Simulation summary

cubic N7Np2Th2 [Fd-3m, No. 227] by r2SCAN meta-GGA -> magnetization M 0.1 μ_B/atom
Nb2Te [C2/m] by r²SCAN, for the best-conducting or the mean polarisation (remark: above a zero of ε1 at 0.61 eV that is too damped to count) -> lowest plasmon energy for the electric field along the most conductive direction or averaged over directions 20.00 eV
antiperovskite CInTi3 [Pm-3m, No. 221] by r2SCAN meta-GGA -> enthalpy of formation -0.6 eV/atom
monoclinic As2Ba3Sb2Zn2 [C2/m, No. 12], 121Sb nuclear gamma resonance (NGR) spectrum by r²SCAN+rVV10 -> Sb IS vs. InSb 0.41 mm/s, antimony nuclear quadrupole coupling e²Qq -15.80 mm/s, EFG tensor eigenvalue Vzz for Sb 36.0 ×10²¹ V/m², (Vxx − Vyy)/Vzz at the Sb site 0.52
trigonal BiF9Ni2 [P321, No. 150] by MS0 (remark: doubtful: it includes the strain energy of another functional's geometry) -> enthalpy of formation -2.0 eV/atom
(010) orthorhombic MoNbW4 surface [Amm2, No. 38], film thickness 9.5 Å by PET-MAD-S 1.6 (machine-learned potential) -> surface energy per unit area 3.8 J m-2
tetragonal AlCu4Zr5 [P4/mmm, No. 123] by r2SCAN meta-GGA -> intraband plasma frequency 3.09 eV, rms band velocity at the Fermi level 3.37 ×10⁵ m/s, ρ0λ product 19.5 ×10⁻¹⁶ Ω m², minimum plasma frequency 3.01 eV, maximum Drude plasma frequency 3.14 eV, ρλ along the most favorable axis 18.2 ×10⁻¹⁶ Ω m²
orthorhombic Ag5SrZn2 [Immm, No. 71] by r2SCAN meta-GGA -> R at λ = 450 nm 78 %, R at λ = 550 nm 84 %, R at λ = 633 nm 85 %, R at λ = 650 nm 85 %
Ca2ZnGe2O7 [P-421m] by r2SCAN meta-GGA -> distance to the convex hull 29 meV atom⁻¹, atomization energy per atom 5.13 eV/atom, ρ 4.10 g/cm³
tetragonal CdMg2O4Zn [I-42m, No. 121], +1.6% isotropic strain within the (001) plane by HSE06 hybrid DFT -> calculated band gap Eg 3.0 eV
tetragonal Ge3Ta5 [I4/mcm, No. 140] by r2SCAN meta-GGA -> dω/dP of the highest-frequency phonon 2.2 cm-1/GPa, Grüneisen parameter of the highest-frequency mode 1.55, minimum mode Grüneisen parameter γ_min (ω ≥ 50 cm-1) 1.4, volumetric elastic modulus 214 GPa
triclinic F6InMn [P-1, No. 2] by r²SCAN+U -> F 2p PDOS per atom integrated over occupied states 5.6, F 2p-band center vs. VBM (occupied states) -3.71 eV
monoclinic Ba3Fe10O20Sn [C2/m, No. 12] by r²SCAN+U -> ρ 4.86 g/cm³, energy above the convex hull of competing phases 15 meV atom⁻¹
BaPb3-type yttrium trialuminide by DFT-LDA -> density of electronic states g(E) within roughly 0.4 eV on either side of the Fermi level 0.350 states/eV per atom
tetragonal BaHf2O6Sr [I-42m, No. 121] by r²SCAN shifted to the HSE06 gap -> n(E ⊥ c) at 589 nm 2.02, c-axis refractive index at 589 nm 2.03
orthorhombic Ce2CsLiS4 [Cmcm, No. 63] by r²SCAN+rVV10 -> magnetization M 0.0 μ_B/atom
orthorhombic BiCu3S4 [Pmn21, No. 31] by r2SCAN meta-GGA -> √⟨u_a²⟩ of S at 298 K 0.144 Å, √⟨u_b²⟩ of S at 298 K 0.141 Å, rms displacement of S along c at 298 K 0.150 Å
tetragonal CFe2MgNi [P4/mmm, No. 123] by r²SCAN with spin–orbit coupling -> MAE density 1.02 MJ/m³, magnetic anisotropy ΔE 0.18 meV per magnetic atom
tetragonal CdNi6Ta [P4/mmm, No. 123], -1% isotropic strain within the (001) plane by HSE06 hybrid DFT -> calculated band gap Eg 0.0 eV
La5NbN6 [C2/m] by r2SCAN meta-GGA -> N 2p PDOS per atom integrated over occupied states 4.0, DOS-weighted average of E − EF over occupied N 2p states -3.11 eV
tetragonal scandium monosilicate (Sc2SiO5) [I41/amd, No. 141] by r2SCAN meta-GGA -> Pugh ratio (K/G) 1.85, speed of sound (longitudinal) 9.62 km s⁻¹, transverse wave speed cT 5.39 km s⁻¹, average sound velocity 6.00 km s⁻¹, Debye temperature θD 772 K, κph,min 2.1 W m-1 K-1
monoclinic Ag2Ba2S2Se [C2/m, No. 12], +1.5% isotropic strain within the (001) plane by r2SCAN meta-GGA -> lowest ω_opt(Γ) (< 0 if imaginary) 52.09 1/cm
Pnma Ni2Ge(101) on I-42d CuPN2(100) by r²SCAN+rVV10 -> minimum distance across the interface d_min 1.93 Å, interface dipole -0.14 eV
tetragonal AgAlIn4Se8 [P-42m, No. 111] by r²SCAN+rVV10 -> specific heat capacity at constant volume cV (T = 298 K) 0.270 kJ/(kg K)